Simulation summary

formula	symmetry	system	method	result
monoclinic BaCuBiTe₃	P2₁/m, monoclinic	(010) facet, 4.4 Å slab	HSE06	theoretical E_gap 1.77 eV
triclinic ZnIn₂TeSe₃	P1, triclinic	600 K	r²SCAN+rVV10	frequency at which the normalised accumulated lattice thermal conductivity reaches 50% 31 1/cm; frequency at which the normalised accumulated lattice thermal conductivity reaches 90% 60 1/cm
monoclinic ordered GeSe₀.₅S₁.₅	Cm, monoclinic	(201̄) facet, terminated by S over Se, from the bulk band edges	HSE06	surface IP 6.84 eV
orthorhombic CsRb₂PtO₄	Immm, orthorhombic	-	r²SCAN	TMF 34 K; paramagnetic Curie temperature θp -34 K
tetragonal CsMn₂P₂	I4/mmm, tetragonal	-	r²SCAN	plasma frequency 1.65 eV; rms electron group velocity at EF 1.79 ×10⁵ m/s; λ × ρ0 36.8 ×10⁻¹⁶ Ω m²; minimum plasma frequency 0.60 eV; plasma frequency along the direction where it is highest 1.97 eV; resistivity–mean free path product along the best axis 26.1 ×10⁻¹⁶ Ω m²
monoclinic Zn₂Sn₂As₃N	C2, monoclinic	Ni_Sn center, chemical potentials set by the host's decomposition products	r²SCAN with HSE06 band edges	formation energy at the VBM for charge state 0 2.46 eV; formation energy at the VBM for charge state -1 2.61 eV; formation energy at the VBM for charge state -2 3.40 eV
tetragonal Rh₂AgZn₉	P4/mmm, tetragonal	-	r²SCAN	reflectivity (450 nm) 48 %; reflectivity (550 nm) 60 %; reflectivity (633 nm) 66 %; reflectivity (650 nm) 68 %
tetragonal gadolinium vanadate (GdVO₄)	I4₁/amd, tetragonal	O 1s core level	HSE06	binding energy relative to the valence band maximum 526.33 eV